With r²SCAN, we obtain for EuPdGe (P21/c) a C46 of 1.6 GPa.

Calculations on SnRhTm (P-62m, hexagonal) with r²SCAN yield a density of states at the Fermi level with spin-orbit coupling of 0.53 per eV per atom.

Calculations on tungsten oxytetrachloride (I4, tetragonal) with r²SCAN and r²SCAN+rVV10 (remark: signs depend on the cell's orientation) yield a Pockels coefficient r33 of 10.8 pm/V, a Pockels coefficient r13 of 2.64 pm/V, a Pockels coefficient r51 of 2.29 pm/V and a Pockels coefficient r41 of 0.31 pm/V.

Calculations on the (001) surface of HfTa5Mo6 (Immm) (6.8 Å film) with r²SCAN yield a work function φ of 4.79 eV.

With r²SCAN+rVV10 shifted to the HSE06 gap, we obtain for C28H20N2 (P-1, triclinic) a calculated absorption onset relative to the band gap of 0.06 eV, a lowest photon energy with direct absorption coefficient α_dir ≥ 10 μm⁻¹ of 2.33 eV, a direct absorption coefficient at 589 nm of 0.00 per μm and an ideal PCE at 0.5 μm absorber thickness (direct transitions only) of 10.4 %.

Calculations on an O vacancy (V_O) in Ca6K2Si4O15 (P2/c, monoclinic) (4g (0.29, 0.49, 0.99)) with r²SCAN with HSE06 band edges (remark: further charges may be stable) yield a (0/2+) CTL above the VBM of 3.83 eV and a (0/2+) CTL below the CBM of 2.83 eV.

Calculations on Bi3O7As (R3m, rhombohedral) with r²SCAN yield a NLO coefficient d_powder of 6.75 pm/V, a maximum SHG coefficient d for parallel pump and harmonic polarizations of 9.02 pm/V and a Miller's delta of 0.108 pm/V.

With r²SCAN, we obtain for CsTe2O6 (R-3m) an average partial charge on cesium by Bader partitioning of 0.91 e, an average partial charge on tellurium by Bader partitioning of 3.24 e and an average partial charge on oxygen by Bader partitioning of -1.23 e.

Calculations on Ti16Fe12PbCa3O48 (R3, rhombohedral) with r²SCAN+U yield a largest atomic magnetic moment of 3.44 μB, a μ0M of 0.67 T and an energy gain of the FM state over the most stable alternative spin configuration of 1 meV per magnetic atom.

Calculations on Pbcn Mo2C(010) on I4/mmm TiH2(101) with r²SCAN+rVV10 yield a separation work of 3.49 J m⁻², a shortest interatomic distance across the interface of 1.82 angstrom and a contact potential Vc of 0.250 eV.

With HSE, we obtain for TiCsGeI6 (C2, monoclinic) a calculated smallest direct gap of 2.06 eV and a calculated fundamental gap including spin–orbit effects of 1.93 eV.

With HSE06 + SOC, we obtain for electrons in Ge3SiO8 (P3221, trigonal) a Seebeck coefficient (1e+18 cm⁻³ doping, 600 K) of -484 uV/K, a Seebeck coefficient (1e+19 cm⁻³ doping, 600 K) of -288 uV/K and a Seebeck coefficient (1e+20 cm⁻³ doping, 600 K) of -118 uV/K.

Calculations on C12H13NO4S (P-1, triclinic) with r²SCAN+rVV10 yield a nitrogen 2p occupation number per atom of 3.8, an occupied N 2p band center relative to the valence band maximum of -5.70 eV, a sulfur 3p occupation number per atom of 1.6 and an occupied S 3p band center relative to the valence band maximum of -7.20 eV.

With r²SCAN, we obtain for Rh2Co (P4/nmm, tetragonal) an E_f of 0.03 eV atom⁻¹.

Calculations on Co2YGe2 (I4/mmm, tetragonal) with r²SCAN+rVV10 yield an E_f of -0.58 eV atom⁻¹.

With r²SCAN + SOC, we obtain for HgGeSe (P3m1, trigonal) (remark: The undoped crystal's own electrons and holes change the coefficient by 10 μV/K or more up to 10¹⁹ per cm³ at 300 K, up to 10²⁰ at 600 K and up to 10²⁰ at 900 K, and the second set's often at heavier doping and lower temperature too. Those values, of which some even have their sign reversed, hang on the gap, and on giving electrons and holes the same relaxation time. r2SCAN usually makes a gap too narrow. HSE06 gives these bands a gap of 0.20 eV) a Seebeck coefficient along a at zero doping and T = 300 K of -303 uV/K, a Seebeck coefficient along a at zero doping and T = 600 K of -234 uV/K, a Seebeck coefficient along a at zero doping and T = 900 K of -209 uV/K, an intrinsic Seebeck coefficient along the c axis at 300 K of 179 uV/K, an intrinsic Seebeck coefficient along the c axis at 600 K of 128 uV/K and an intrinsic Seebeck coefficient along the c axis at 900 K of 101 uV/K.

Calculations on Sn2PdMg2 (I41/amd, tetragonal) with r²SCAN yield a cell length a of 4.677 angstrom, a cell parameter along the c axis of 19.61 angstrom, a crystal density of 6.076 g/cm³, a mean nearest-neighbor separation of 2.751 angstrom and a shortest interatomic distance of 2.736 angstrom.

With r²SCAN shifted to the HSE06 gap, we obtain for Mo4La3O16F (P-1, triclinic) a n(0) of 2.00, an electronic dielectric constant of 3.98, a real refractive index (589 nm) of 2.04, a Δn (long-wavelength limit) of 0.072, a birefringence at 589 nm of 0.078 and an Abbe number of 30.

Calculations on CdNa3Cs3Cl8 (R-3m, rhombohedral) with r²SCAN+rVV10 shifted to the HSE06 gap yield a lowest photon energy with direct absorption coefficient α_dir ≥ 1 μm⁻¹ of 5.51 eV, a calculated absorption onset relative to the band gap of 0.15 eV, a lowest photon energy with direct absorption coefficient α_dir ≥ 10 μm⁻¹ of 6.37 eV, a direct absorption coefficient at 589 nm of 0.00 per μm and an ideal PCE at 0.5 μm absorber thickness (direct transitions only) of 0.0 %.

Calculations on Sr3BiAs (P21/c) with r²SCAN+rVV10 yield a conduction-band density-of-states effective mass of 0.17 m_e, an effective density of states at the conduction band edge at 300 K of 1.7e+18 cm⁻³, an energy separation to the next conduction band of 0.60 eV, an effective mass of a hole (m*h) of 1.4 m_e, a valence band DOS mass of 2.8 m_e and a VB effective density of states at 300 K of 1.2e+20 cm⁻³.

With r²SCAN+rVV10, we obtain for AlMgLa3Se7 (P63, hexagonal) (at 600 kelvin) a wavenumber below which modes carry 50% of the heat in a polycrystal with 100 nm grains of 36 cm^-1 and a wavenumber below which modes carry 90% of the heat in a polycrystal with 100 nm grains of 115 cm^-1.

Calculations on non-crystalline Se-Ge-Te-Sb (26 at.% Ge, 23 at.% Te and 21 at.% Sb, balance Se) with r²SCAN with HSE06's shift (remark: a learned potential made the glass; this method failed a lab check: Tauc gap, between like materials) yield a calculated Eg (Tauc) of 0.719 eV.

With r²SCAN, we obtain for AgCa3O4 (Pm-3m, cubic) a 400–700 nm absorption cross section per volume of a sphere in water in the small-particle limit of 4.4 μm²/μm³ and a 700–1350 nm absorption cross section per volume of a sphere in water in the small-particle limit of 43 μm²/μm³.

Calculations on a N dopant on a S site (N_S) in zirconium trisulfide (Cmcm, orthorhombic) (8g site at (0.2, 0.91, 0.25), under growth conditions most favorable to the defect) with r²SCAN+rVV10 with HSE06 band edges yield a formation energy ΔEf with the Fermi level at the center of the bandgap of 2.56 eV.

Calculations on Bi2Ba5O2 (P4/mmm, tetragonal) with HSE06 + SOC yield an intrinsic Seebeck coefficient at 300 K of 22 uV/K, an intrinsic Seebeck coefficient at 600 K of 12 uV/K and an intrinsic Seebeck coefficient at 900 K of 14 uV/K.

Calculations on a sheet of nickel dioxide (bilayer, 180° twist, O on top of Ni) with LDA (VWN) yield a calculated minimum direct band gap of 1.331 eV.

With r²SCAN, we obtain for K2Nb3O5Cl7 (C2/c) an energy above hull (E_hull) of 0.0 meV atom⁻¹, a cohesive energy of the solid of 4.92 eV atom⁻¹ and a crystal density of 2.97 g/cm³.

With r²SCAN+rVV10, we obtain for C4H2N5NaO (P21/c, monoclinic) a layer thickness between outermost atomic planes of 9.45 angstrom, a stacking period per layer in the parent crystal of 10.16 angstrom and a shortest distance between atoms in adjacent layers of 1.82 angstrom.

Calculations on copper pyroarsenate (Fdd2, orthorhombic) (double counting: following, kelvin: 600) with r²SCAN+DMFT at 600 K yield a percentage of magnetic-ion-derived states at the poorer edge of the DMFT gap Eg, reported as 0 if Eg is zero or set by a wide band of 54 %.

Calculations on HgH2SCl2 (Cmc21) with r²SCAN+rVV10 yield a size of the S NMR quadrupolar coupling CQ of 17.1 MHz, a frequency of the uppermost S NQR line of 9.59 MHz, an EFG tensor eigenvalue Vzz for Cl of 9.70 ×10²¹ V/m², an EFG asymmetry parameter η at the Cl site of 0.76, a size of the Cl NMR quadrupolar coupling CQ of 19.2 MHz and a frequency of the uppermost Cl NQR line of 10.5 MHz.

With HSE06 + SOC, we obtain for anti-ReO3 copper nitride an intrinsic Seebeck coefficient at 600 K of -440 uV/K and an intrinsic Seebeck coefficient at 900 K of -334 uV/K.

Calculations on InGa2 (I4/mmm) (+1% biaxial strain in the (001) plane) with r²SCAN (remark: doubtful: the k-mesh, or the interpolation on it, may be too coarse) yield a mean atomic volume of 21.2 Å^3/atom.